Simulation summary

## LiNpClF₄ in C2/m
r2SCAN results
net moment: 3.00 μB/formula unit

## MnGe₂ in Fmmm
LDA results
remark: another spin order may be lower
magnetic moment: 0.97 μB/formula unit

## rhombohedral double perovskite Ba₂BiSbO₆
r2SCAN results
net moment per formula unit: 0.00 μB

## RbBr3 in R-3m
r2SCAN+rVV10 results
total spin moment: 0.00 μB/formula unit

## YI₃ in P6₃/mcm
r2SCAN+rVV10 results
magnetic moment per formula unit: 0.00 μB

## ThMgC in P4/nmm
vdW-DF3-opt2 results
total magnetic moment: 0.00 μB/formula unit

## Ba7Sb3O2 in I4/mmm
r2SCAN+rVV10 results
magnetic moment per formula unit: 0.00 μB

## Sr₂RhSbO₆ in P2₁/c
r2SCAN+rVV10 results
magnetic moment: 0.00 μB/formula unit

## HfMn₆Ge₆ in P6/mmm
PBE results
remark: other calculations of this phase find no net moment
net magnetic moment: 11.28 μB per formula unit

## Zr₄Cr₂IrRh in P4/mmm
PBEsol+SOC results
remark: another spin order may be lower
magnetic moment: 1.69 μB per formula unit

## Ho₂Tl₃ in P4/m
r2SCAN results
remark: 4f moments left out
magnetic moment: 0.00 μB per formula unit

## NdAgSe2 in R-3m
r2SCAN+rVV10 results
remark: 4f moments left out
net moment per formula unit: 0.00 μB